Computed values

formula; space group; case; functional; theoretical band-gap energy [eV]; lab value
tetragonal BeSb₂O₆; P4₂/mnm; -; HSE06; 3.46; -
cubic Ni₄TiGeO₈; F4̄3m; -; r2SCANh; 3.83; -
Ir2CoGa; P4/mmm; -; r2SCAN; 0.00; -
Li2PbGeS4; I-42m; on the r2SCAN structure; QSGW; 4.14; band gap = 2.41 eV (tetragonal)